Calculated properties

Compound & Space group & System & Functional & Photon energy at which the absorption coefficient reaches 10 μm⁻¹ [eV] & Reflectivity at 589 nm [%] & n(589 nm) & Optical extinction coefficient at a wavelength of 589 nm & n(193 nm) & Optical extinction coefficient at a wavelength of 193 nm \\
\hline
monoclinic HgCN$_2$ & P2$_1$/c & -1.5% equibiaxial strain in (001), other strain components zero & rev-vdW-DF2 & 2.834 & 20.30 & 2.640 & 0.023 & 2.065 & 1.268 \\